Calculated properties

Sr-site Tb (Tb_Sr) in double perovskite MoZnSr2O6 (space group I4/m) was studied in r2SCAN with HSE06 band edges (remark: further charges may be stable), where its zero-phonon transition energy for hole capture by the q = 0 defect equals 2.90 eV, its lattice relaxation energy for hole capture by the 0 charge state equals 0.78 eV, its average vibrational quantum for hole capture by a center of charge 0 equals 71 meV, its Huang–Rhys factor (lower bound) for hole capture in the 0 charge state equals 11.0, its classical barrier for nonradiative hole capture in charge state 0 equals 1.45 eV and its PL peak position for radiative hole capture by the 0 charge state equals 2.12 eV. The (110) surface of Cs2YbCl4 (space group I4/mmm) (ending in half a plane of Cl over Cs2YbCl2, from the bulk band edges) was studied in hybrid DFT (HSE06), where its surface ionization energy equals 4.30 eV.